* Pbam Ti9Se2(100)/R-3m RbLuS2(0001): r2SCAN+rVV10 (remark: this method failed a lab check: work of separation) work of separation W_sep 0.29 J/m^2
* TaTiCo4Al2 (space group P4/mmm, #123): WC magnetic moment 0.34 μ_B/atom
* KCaYBr6 (space group P-31c, #163): r2SCAN+rVV10 electron effective mass for density of states calculations 8.6 mₑ, effective density of states at the conduction band edge at room temperature 6.3e+20 per cm³, gap to the next-higher conduction band 0.00 eV, m_h* 3.4 mₑ, hole density-of-states effective mass 8.5 mₑ, effective valence band density of states (300 K) 6.2e+20 per cm³
* Hf2NbSb (space group P4/mmm, #123): LDA (VWN) calculated energy gap 0.00 eV
* Sr3La4O9 (space group Cc): Boltzmann equation in r2SCAN relative coherence contribution to the lattice thermal conductivity at room temperature (BTE, r2SCAN) 26.78 %, κ_ph anisotropy ratio (max/min, 300 K, r2SCAN-BTE) 1.05, smallest principal value of the lattice thermal conductivity tensor at room temperature calculated with the r²SCAN functional 2.33 W/(m K), mean relative phonon linewidth at room temperature (BTE, r2SCAN) 3.37 %, BTE-calculated mean phonon thermal conductivity κ_ph at room temperature using the r²SCAN functional 2.40 W/(m K)
* C17H10BrNO4 (space group P2_1, #4): r2SCAN+rVV10 electron effective mass for density of states calculations 13 mₑ, effective density of states at the conduction band edge at room temperature 1.1e+21 per cm³, gap to the next-higher conduction band 0.00 eV, m_h* 28 mₑ, hole density-of-states effective mass 10 mₑ, effective valence band density of states (300 K) 8.1e+20 per cm³
* PdBiAs2 (space group C2/m): r2SCAN plasma frequency 5.97 eV, Fermi-surface rms average of v_F 9.76 ×10⁵ m/s, resistivity–mean free path product (ρλ) 14.2 ×10⁻¹⁶ Ω m², minimum plasma frequency 4.78 eV, largest principal value of ω_p 6.55 eV, resistivity × MFP along the best axis 12.0 ×10⁻¹⁶ Ω m²
* CdMgS2 (space group Pmn2_1, #31), -1.2% uniaxial strain parallel to [001]: r2SCAN lowest optical-branch frequency at the BZ center (negative for an imaginary mode) 51.14 cm-1, average high-frequency dielectric constant 4.515, polarization-averaged long-wavelength refractive index 2.125